DFT results

1. ScNbPd14 (space group P4/mmm), Li substituting for Pd (site 2 of 5), 1 in 28: r²SCAN energy of substitution -1.10 eV
2. Pd7Cu4Ga (space group P-3m1), Pt replacing Pd (next to 6 Cu and 8 Pd), 1 out of 21: r²SCAN energy of substitution -0.02 eV
3. BaIr2Sn2 (space group Cmme), Ni substituting for Ir (4-fold site), 1 in 12: optB88-vdW (remark: doubtful: it includes the strain energy of another functional's geometry) energy of substitution 0.19 eV
4. manganese selenide (MnSe) (space group Pmm2), Cr replacing Mn (7-fold site), 1 out of 12: r²SCAN+rVV10 (remark: doubtful: it includes the strain energy of another functional's geometry) energy of substitution 0.57 eV
5. CaF2 (space group Fm-3m), Nb substituting for Ca, 1 in 8: HSE energy of substitution 6.86 eV
6. wurtzite beryllium oxide, Zn replacing Be, 1 out of 36: r²SCAN energy of substitution 3.83 eV
7. LaNiGe3 (space group I4mm), Si replacing Ge (5-fold site), 1 out of 15: MACE-MPA-0 (machine-learned potential) energy of substitution -0.06 eV
8. Pb3HfZr2O9 (space group P3m1), Sn replacing Pb (site 3 of 3), 1 out of 9: GGA-PBEsol energy of substitution 0.04 eV
9. Ti2Si3 (space group Fmmm), V substituting for Ti (11-fold site), 1 in 12: HSE (remark: doubtful: it includes the strain energy of another functional's geometry) energy of substitution 1.24 eV
10. LiNbO3-type ZnTiO3 (space group R3c), Cu substituting for Zn, 1 in 8: HSE (remark: doubtful: it includes the strain energy of another functional's geometry) energy of substitution 1.90 eV
11. Pb5Sn2S5Se2 (space group Cm), Bi replacing Pb (site 1 of 5), 1 out of 15: DFT-LDA (remark: doubtful: it includes the strain energy of another functional's geometry) energy of substitution 0.91 eV
12. La3Y2Se6 (space group C2/m), Te replacing Se (next to 3 Y), 1 out of 18: HSE06+D3(BJ) energy of substitution 0.88 eV
13. Ge6SSe3Te2 (space group P3m1), I substituting for Te (site 2 of 2), 1 in 6: HSE (remark: doubtful: it includes the strain energy of another functional's geometry) energy of substitution 1.08 eV
14. Ni2AuCuSn4 (space group P-3m1), Cd substituting for Sn (next to 3 Cu and 3 Ni), 1 in 16: HSE energy of substitution 0.63 eV
15. tetracalcium trialuminate (Ca4Al6O13) (space group I-43m), Rh replacing Al, 1 out of 12: rev-vdW-DF2 (remark: doubtful: it includes the strain energy of another functional's geometry) energy of substitution 8.55 eV
16. Ag2GeS3 (space group Cmc2_1), Bi replacing Ge, 1 out of 6: GGA-PBEsol energy of substitution 1.05 eV